Calculated properties

Br3 Ca3 N1 in P21/m by r²SCAN+rVV10 -> number of electrons in occupied 2p states per N atom 4.9, normalized first moment of the occupied N 2p projected density of states about the VBM -0.29 eV, number of electrons in occupied 4p states per Br atom 5.7, normalized first moment of the occupied Br 4p projected density of states about the VBM -2.89 eV
BaIn2PaCl8 in Pmmm by r²SCAN+rVV10 -> convex hull distance ΔE_hull 49 meV/atom, cohesive energy per atom 4.07 eV per atom, density ρ 4.06 g/cm^3, formation energy E_f calculated with spin–orbit coupling (SOC) -1.989 eV per atom
Ga1 In1 O4 Zn1 in R3m, Mn_Ga by r²SCAN with HSE06 band edges (remark: further charges may be stable) -> zero-phonon line for electron capture in charge state +1 1.97 eV, reorganisation energy λ for electron capture by a centre of charge +1 0.98 eV, avg. phonon energy (e⁻ capture at q = +1) 75 meV, S (Huang–Rhys, lower bound) for e⁻ capture at q = +1 13.2, classical ΔE_b for nonradiative electron capture at charge +1 0.25 eV, vertical emission energy for radiative electron capture by the +1 state 0.99 eV
Sr2Pd4Bi3As in P-4m2 by r²SCAN -> number of electrons in occupied 4d states per Pd atom 9.4, occupied Pd 4d band center relative to the Fermi level -3.05 eV, number of electrons in occupied 6s states per Bi atom 1.8, occupied Bi 6s band center relative to the Fermi level -11.30 eV, number of electrons in occupied 6p states per Bi atom 3.6, occupied Bi 6p band center relative to the Fermi level -3.02 eV
As2 Cd3 Hg1 I3 in Pbca, temperature: 300 by Boltzmann equation in r²SCAN -> r2SCAN BTE mode-averaged phonon linewidth normalized by frequency at 300 K 9.23 %
Ga2 Pd8 Te1 in C2/m by r²SCAN -> Pd–Ga nearest-neighbor distance 2.46 Å, Pd–Te nearest-neighbor distance 2.66 Å
Fr1 Na2 Nb1 O4 in I-42m by r²SCAN -> energy separation ΔE to the next valence band 0.00 eV
Ca4 Ge1 P4 in P42/nmc, holes by HSE06 + spin-orbit coupling -> S at carrier concentration 1e+18 cm⁻³ and T = 300 K 551 μV K⁻¹, S at carrier concentration 1e+19 cm⁻³ and T = 300 K 356 μV K⁻¹, S at carrier concentration 1e+20 cm⁻³ and T = 300 K 176 μV K⁻¹, S at carrier concentration 1e+21 cm⁻³ and T = 300 K 57 μV K⁻¹
C1 Ni3 in P6322, (11-20)-oriented surface, 11.3 Å thin film by r²SCAN -> average nearest-neighbor distance 1.846 Å, separation of the film's two opposite outermost atomic planes 10.33 Å, minimum distance between any two atoms 1.781 Å
Sr3GeO in Pnma by r²SCAN+rVV10 and r²SCAN -> frequency of the most intense IR-active phonon 272 cm^-1, maximum IR mode intensity 616 km/mol, IR intensity summed over all modes 2864 km/mol, highest LO frequency of the IR-active modes 371 cm^-1
Ca5 Ni2 in C2/c by r²SCAN -> average volume per atom 29 Å3/atom
Cl6 K4 Mg1 in R-3c by r²SCAN + spin-orbit coupling -> SOC-induced valence-band spin splitting 0.00 meV, α (VB spin splitting) 0.00 eV Å, energy separation of the spin-split conduction bands 0.00 meV, spin-splitting strength α in the conduction band 0.00 eV Å
O12 Te1 Y6 in R-3, holes by HSE06 + spin-orbit coupling -> S at carrier concentration 1e+18 cm⁻³ and T = 900 K 849 μV K⁻¹, S at carrier concentration 1e+19 cm⁻³ and T = 900 K 650 μV K⁻¹, S at carrier concentration 1e+20 cm⁻³ and T = 900 K 452 μV K⁻¹, S at carrier concentration 1e+21 cm⁻³ and T = 900 K 252 μV K⁻¹
Ba2 Ni5 Si4 in C2/m by r²SCAN -> modulus of rigidity (G) 27.4 GPa, Young's modulus E 73.2 GPa, Poisson coefficient 0.33, density ρ 5.62 g/cm^3, bulk modulus under hydrostatic loading 73.0 GPa, universal anisotropy factor A_U 4.9
Bi2CuAgO4 in P-6m2, on the lattice of Y2CuAgO4 by PBEsol (remark: doubtful: the gap is so narrow that the bands may be inverted) -> average electron effective mass 0.37 mₑ
SeO2 in P212121 by r²SCAN+rVV10 and r²SCAN -> C11 88.9 GPa, C12 0.1 GPa, C13 3.3 GPa, C22 33.6 GPa, C23 22.1 GPa, C33 69.7 GPa